First-principles data

Compound & Symmetry & Theory & Result \\
\hline
HoNiSb & F-43m & DFT-r2SCAN & cell volume V (Z = 4) 248.9 Å³; volume per atom 20.74 Å³ \\
RhBiLi$_{4}$O$_{6}$ & C2 & DFT-r2SCAN & unit cell volume (24 atoms) 239.3 Å³ \\
silicon(IV) oxide (SiO$_{2}$) & I-4 & DFT-PBE & cell volume 395.4 Å³; number of formula units Z 8; volume per atom 16.47 Å³ \\
In7NAs3Sb3 & R3m & DFT-PBEsol & volume of the conventional unit cell (hexagonal axes, Z = 3) 1216 Å³; volume per atom 28.95 Å³ \\
Mo$_{3}$WS$_{6}$Se$_{2}$ & P3m1 & PET-OMat-S+D3(BJ) (machine-learned potential) & cell volume V 216.5 Å³; number of formula units Z 1 \\
PtLiSb & P6$_{3}$/mmc & DFT-r2SCAN & unit cell volume (Z = 2) 106.1 Å³ \\
1T-palladium diselenide & - & DFT-r2SCAN & unit-cell volume 61.53 Å³; number of formula units Z 1 \\
GaAlCu$_{2}$Se$_{4}$ & I-4 & DFT-PBE & unit cell volume 359.0 Å³; number of atoms in the cell 16 \\
NiV$_{3}$Cd$_{2}$O$_{8}$ & P-1 & PBE+U & volume of the unit cell 171.2 Å³; number of atoms in the cell 14 \\
SnPbCs$_{2}$Br$_{6}$ & P4/mmm & DFT-PBE & cell volume V 420.5 Å³; number of atoms in the cell 10 \\
normal spinel magnesium aluminium oxide & - & PET-OMat (a learned potential that was trained on PBE), at its own relaxed structure and not DFT's & conventional cell volume 545.4 Å³; number of formula units Z 8 \\
LiAgP2S6 & C2 & DFT-PBEsol & cell volume 404.2 Å³; number of formula units Z 2 \\
H$_{3}$OAlF$_{4}$ & P2$_{1}$ & r2SCAN+rVV10 & unit cell volume 167.9 Å³; number of atoms in the cell 18 \\
Hf2ZrNi & Pnma & PET-OMat-S (machine-learned potential) & cell volume V (Z = 4) 315.1 Å³ \\
chalcopyrite silver gallium ditelluride & - & MACE-MPA-0 (machine-learned potential) & unit-cell volume (Z = 4) 508.4 Å³; volume per atom 31.77 Å³ \\
Ni$_{2}$YLaTe$_{5}$ & P2/m & r2SCAN+rVV10 & volume of the conventional unit cell 458.8 Å³; number of atoms in the cell 18; volume per atom 25.49 Å³ \\